Calculated properties

- AgS4SbSn (space group Imma): DFT (r2SCAN) (remark: has imaginary modes; may be too low, without LO-TO splitting) ω_max 321 cm-1
- ZnRh2Se4 (space group Fd-3m): DFT (r2SCAN) ω_max 272 cm-1, highest Γ-point LO phonon wavenumber 272 cm-1, mean phonon frequency 178 cm-1, Debye temperature θD from the average phonon frequency 342 K, widest gap in the phonon density of states 6 cm-1, ZPE 33.2 meV atom⁻¹